DFT results

At the r2SCAN level, the (111) facet of NiZn$_3$ (space group Pm$\bar{3}$m, no. 221) shows a r2SCAN molecular adsorption energy of H$_2$S of -0.12 eV.